compound & symmetry & system & theory & remark & result \\
\hline
Ag2MgSnS4 & I-4 & Sb on Sn's site & HSE06 & - & (0/1+) defect level above the top of the valence band 1.30 eV; (0/1+) defect level below the bottom of the conduction band 0.62 eV; (1−/0) defect level above the top of the valence band 1.77 eV; (1−/0) defect level below the bottom of the conduction band 0.15 eV \\
(101) CoC8O4F4·4H2O surface & P-1 & terminated by H (out of OH), with O (out of OH) and H beneath & r2SCAN+U+rVV10 & - & mean of the two principal surface stresses (tension positive) 0.3 N/m \\
K2Na2PoTe & P4/nmm & - & PBEsol & - & theoretical lowest direct bandgap 1.436 eV \\
TiGe2/Ge(001) & - & - & r2SCAN with HSE06 band edges & - & n-SBH 0.609 eV; p-SBH 0.0434 eV \\
MgF2(100) (rutile structure) with an Ir(001) overlayer & - & - & r2SCAN+rVV10 & - & equilibrium interfacial distance d0 2.24 Å \\
Sb2Al3P5 & I-4m2 & at 3 GPa & r²SCAN & - & lowest zone-center optical phonon frequency (negative if imaginary) -51.96 cm-1 \\
NH4CsCl2 & I4_1/amd & - & r²SCAN & - & cesium electric field gradient (Vzz) 5.72 ×10²¹ V/m²; Cs-site field-gradient asymmetry parameter 0.00; absolute value of the nuclear quadrupole coupling constant of cesium 0.475 MHz; highest-frequency Cs NQR line 0.102 MHz; nitrogen electric field gradient (Vzz) -0.36 ×10²¹ V/m²; N-site field-gradient asymmetry parameter 0.00 \\
(110) PaCl4 surface & I4_1/amd & 11.7 Å thin film & PBEsol & - & specific surface energy 0.22 J m⁻² \\
amorphous Ge47Se53 & - & - & r2SCAN with HSE06's shift & a learned potential made the glass & n(1550 nm) 3.315 \\
MgSc2HfN4 & P2/m & - & r²SCAN & - & E_f -1.90 eV atom⁻¹ \\
IrPt7 & Fm-3m & - & r²SCAN & - & mean Bader charge on iridium atoms 0.12 e; mean Bader charge on platinum atoms -0.02 e \\
K2CuVS4 & Fddd & electron transport & HSE06 with spin–orbit coupling & - & Seebeck coefficient (1e+18 cm⁻³ doping, 300 K) -677 uV/K; Seebeck coefficient (1e+19 cm⁻³ doping, 300 K) -479 uV/K; Seebeck coefficient (1e+20 cm⁻³ doping, 300 K) -284 uV/K; Seebeck coefficient (1e+21 cm⁻³ doping, 300 K) -101 uV/K \\
Co5Ni4Pt & P1 & - & r²SCAN & - & nearest-neighbour Co–Ni distance 2.41 Å; nearest-neighbour Co–Co distance 2.43 Å; nearest-neighbour Ni–Pt distance 2.52 Å \\
C13H12Br2N4OPb & P-1 & - & r2SCAN+rVV10 & - & nearest-neighbour N–H distance 1.02 Å; nearest-neighbour C–H distance 1.08 Å; nearest-neighbour C–O distance 1.24 Å; nearest-neighbour C–N distance 1.29 Å; nearest-neighbour C–C distance 1.38 Å; nearest-neighbour H–Br distance 2.45 Å \\
PbYMn2Te8 & Pmma & - & r2SCAN+rVV10 & - & maximum magnetic moment on an individual atom 4.20 μB; saturation magnetisation μ_0M_s 0.00 T; absolute spin polarisation at the Fermi level 0.00 %; energy gain of the FM state over the most stable alternative spin configuration -366 meV per magnetic atom \\
SrSnS3 & Pnma & substitutional lanthanum on the strontium site & r2SCAN with HSE06 band edges & - & (0/1+) defect level above the top of the valence band 1.58 eV; (0/1+) defect level below the bottom of the conduction band 0.03 eV \\
Ba3Mn2ScO9 & P-3m1 & - & r2SCAN+U & - & volume-normalized absorption cross section of a small nanosphere in water (400–700 nm) 8.1 μm²/μm³; volume-normalized absorption cross section of a small nanosphere in water (700–1350 nm) 1.1 μm²/μm³ \\
Sr3Ag7Al2 & R-3m & - & r²SCAN & - & spectral width of the indefinite-permittivity range 0.00 eV; average interband dielectric loss factor ε″ over the 800–2500 nm band 57 \\
Ca2Au7Sn & P-4m2 & - & r²SCAN & - & L* (CIELAB colour) 81; colour parameter a* 1; CIELAB b* (+ yellow, − blue) 15; C*ab 15 \\
Pd5Ag2Au4 & P-1 & - & r²SCAN & - & E_f -0.11 eV atom⁻¹ \\
Y4Ta2Sn3C3 & C2/c & - & r²SCAN & - & number of electrons in occupied 2p states per C atom 3.3; DOS-weighted average of E − EF over occupied C 2p states -3.17 eV \\
YAu3Si2 & C2/m & (100) surface, ending in Si over Au & r²SCAN & - & shift of the outer Si atoms toward the vacuum, relative to the slab midplane -0.46 Å \\
ZnScGaO4 & Imma & at 600 K & r²SCAN & - & cubic anharmonic force as a percentage of the harmonic force at classical thermal displacements 23; four-phonon share of heat-carrying phonon scattering in per cent 9; 100 × κC/(κP + κC) 12 \\
half-Heusler ScPtSb & F-43m & - & r²SCAN & - & incompressibility 124 GPa \\